Ni5Pd3Ag2 (C2) / BLYP / calculated band gap: 0.00 eV
Ca2GaSbP (P21/m) / r2SCAN+rVV10 / absorption of a small sphere in water (400 to 700 nm): 9.5 μm²/μm³ / absorption of a small sphere in water (700 to 1350 nm): 3.2 μm²/μm³